First-principles data

formula & symmetry & functional & remark & result \\
\hline
orthorhombic Rb2PtP2 & Cmcm, orthorhombic & SCAN & doubtful: it includes the strain energy of another functional's geometry & energy of formation -0.7 eV/atom \\
trigonal ordered MoTe0.5Se0.5S & P3m1, trigonal & r²SCAN+rVV10 & - & shear modulus 34.4 GPa; Young's modulus 84.7 GPa; Poisson ratio 0.23; density 6.27 g/cm³; hydrostatic bulk modulus 40.1 GPa; universal anisotropy index 3.8 \\
monoclinic Sr2NiGa2 & C2/m, monoclinic & DFT (r2SCAN) & - & width of hyperbolic range 0.00 eV; mean interband ε2 from 800 to 2500 nm 32 \\
orthorhombic C11H10N4O & Aea2, orthorhombic & r²SCAN+rVV10 & - & field gradient Vzz (O) -14.8 ×10²¹ V/m²; field gradient's asymmetry (O) 0.36; quadrupole coupling size (O) 9.14 MHz; highest NQR line (O) 2.68 MHz \\
hexagonal Cs2TiGe3O9 & P6_3/m, hexagonal & DFT (r2SCAN) & - & bulk over shear modulus 1.55; longitudinal sound speed 5.27 km/s; transverse sound speed 3.10 km/s; mean sound speed 3.44 km/s; Debye temperature 409 K; minimum lattice thermal conductivity 1.0 W/(m K) \\
orthorhombic Y3Mg2RhIr2Zn & Amm2, orthorhombic & DFT (r2SCAN) & - & nearest neighbours (Rh–Zn) 2.61 Å; nearest neighbours (Mg–Rh) 2.68 Å; nearest neighbours (Ir–Zn) 2.77 Å; nearest neighbours (Y–Rh) 2.88 Å; nearest neighbours (Y–Ir) 2.93 Å \\
orthorhombic Hf2RhIr & Cmcm, orthorhombic & DFT (r2SCAN) & - & states at the Fermi level 0.33 per eV per atom \\
HoAgTe2 & P-421m & hybrid DFT (HSE06) & - & undoped conductivity over relaxation time (900 K) 0.00093 ×10¹⁸ per Ω m s \\